DFT results

Calculations on C11H10CdN2O5 in No. 2 with r²SCAN+rVV10 yield a nearest neighbours (H–O) of 0.98 Å, a nearest neighbours (N–H) of 1.03 Å, a nearest neighbours (H–C) of 1.07 Å, a nearest neighbours (C–O) of 1.26 Å, a nearest neighbours (N–C) of 1.32 Å and a nearest neighbours (C–C) of 1.37 Å.
Calculations on Ta2TiSi2C5 in No. 156 (P3m1 ordering, 30% unlike pairs) with DFT-PBEsol yield a density of states within about 0.4 eV of the Fermi level of 0.292 states/eV per atom and an energy relative to the P3m1 order with 20% unlike pairs of 19.03 meV/atom.
With DFT-r2SCAN, we obtain for Pa2C2S in No. 15 a sizes of spin moments (with spin-orbit coupling, Pa) of 0.26 μB.
Calculations on a lutetium-on-barium antisite in Ba3Lu4O9 in No. 146 (crystallographic site 3a located at 0, 0, 0.16) with DD-RSH-CAM yield a transition level above valence band (+1/-1) of 5.89 eV and a transition level below conduction band (+1/-1) of 0.53 eV.